DFT results

Compound  Symmetry  Method  Imaginary part of the interband dielectric function at 0.5 eV  Imaginary part of the interband dielectric function at 0.75 eV  Imaginary part of the interband dielectric function at 1 eV  Imaginary part of the interband dielectric function at 1.25 eV  Imaginary part of the interband dielectric function at 1.5 eV  Imaginary part of the interband dielectric function at 2 eV
intermetallic TaW  P21/m, No. 11  DFT (r2SCAN)  34  25  23  21  23  21
intermetallic Ba2Pd2Cu15  R-3m, No. 166  DFT (r2SCAN)  114  53  33  24  22  13